YGaO₃ (R-3, rhombohedral) by r²SCAN -> volume of the unit cell (hexagonal axes) 357.6 Å³, number of atoms in the cell 30
Al2Ni (Immm) by PBE -> unit cell volume (Z = 2) 81.11 Å³, volume per atom 13.52 Å³
InBi2FeO6 (R3) by PET-OMat-S (machine-learned potential) -> unit cell volume (hexagonal axes, Z = 3) 417.6 Å³
AsS₂ (C2/m, monoclinic) by HSE06+D3 -> unit-cell volume (24 atoms) 530.1 Å³
Ag₁₆InB₁₅Se₃₂ (I-4, tetragonal) by r2SCANh -> conventional cell volume 2495 Å³, number of atoms in the cell 128, volume per atom 19.49 Å³
Zr4PdAu (P4/mmm) by PET-OMat-S (machine-learned potential) -> volume of the unit cell (6 atoms) 124.5 Å³
HfRuSb (F-43m, cubic) by PBEsol -> volume of the conventional unit cell (Z = 4) 243.8 Å³
Pb4HfZr3S12 (Pm) by r²SCAN -> cell volume 489.8 Å³, number of formula units Z 1
RbGdZnTe₃ (Cmcm, orthorhombic) by r2SCAN+rVV10 -> unit cell volume (24 atoms) 820.1 Å³, volume per atom 34.17 Å³
Co₄NiAl₃ (Cmmm, orthorhombic) by SevenNet-0 (machine-learned potential) -> volume of the unit cell (Z = 2) 184.0 Å³
Bi₂NbVO₈ (I-4m2, tetragonal) by LDA+U -> unit-cell volume (24 atoms) 356.4 Å³
CsRbTe₅ (Cm, monoclinic) by r2SCAN+rVV10 -> cell volume V (Z = 2) 565.2 Å³
Au₇Ag (Pmmm, orthorhombic) by r²SCAN -> unit cell volume (Z = 1) 139.9 Å³
In₃AlN₃Sb (Pmm2, orthorhombic) by PBEsol -> unit cell volume (Z = 1) 142.6 Å³
Al₃Ga₅P₄As₄ (P-1, triclinic) by r²SCAN -> cell volume 285.0 Å³, number of formula units Z 1
ScVP (Pnma) by r²SCAN -> volume of the unit cell 182.3 Å³, number of formula units Z 4
Sc₄PdZn₃ (P4/mmm, tetragonal) by r²SCAN -> unit-cell volume (8 atoms) 146.6 Å³
Sr2Cu3O5 (Immm) by MACE-MPA-0 (machine-learned potential) -> conventional cell volume 254.8 Å³, number of formula units Z 2
BaPO₂I (Cmcm, orthorhombic) by PBEsol -> unit-cell volume 444.0 Å³, number of formula units Z 4
Ca₂H₂O (P-3m1, trigonal) by HSE06 -> cell volume V (Z = 1) 65.55 Å³, volume per atom 13.11 Å³
Cu₂SnS₃ (dicopper tin trisulfide) (C222, orthorhombic) by r2SCAN+rVV10 -> unit-cell volume (24 atoms) 473.8 Å³
Mg₅ZnO₆ (C2/m, monoclinic) by SevenNet-0+D3(BJ) (machine-learned potential) -> volume of the unit cell 225.8 Å³, number of formula units Z 2
alpha-anhydrous beryllium sulfate by r²SCAN -> volume of the conventional unit cell 139.5 Å³, number of atoms in the cell 12
PbTiO₃ (lead(II) titanate) (P4mm, tetragonal) by LDA -> unit cell volume (5 atoms) 60.21 Å³
MnSb2 (I4/mcm) by r²SCAN -> volume of the conventional unit cell 264.1 Å³, number of atoms in the cell 12
K₂NaScF₆ (P4/mmm, tetragonal) by PBE -> volume of the conventional unit cell 161.0 Å³, number of atoms in the cell 10, volume per atom 16.10 Å³
Ti₂GeO₆ (C222, orthorhombic) by rigid-ion Morse (force field) -> cell volume V 332.5 Å³, number of formula units Z 2
NiIr₃ (Pm-3m, cubic) by HSE12s (remark: doubtful) -> unit cell volume (4 atoms) 53.77 Å³, volume per atom 13.44 Å³
Pb₄CdSe₂Te₃ (R3m, rhombohedral) by r2SCAN+rVV10 -> cell volume V (hexagonal axes, 30 atoms) 917.5 Å³
SrLuPt₂Ga₂ (P-3m1, trigonal) by r²SCAN -> unit cell volume (Z = 1) 128.7 Å³
WCu (R-3m, rhombohedral) by r²SCAN -> cell volume (hexagonal axes) 84.82 Å³, number of atoms in the cell 6
ZrIBr (P31m, trigonal) by r²SCAN -> unit cell volume 285.9 Å³, number of formula units Z 3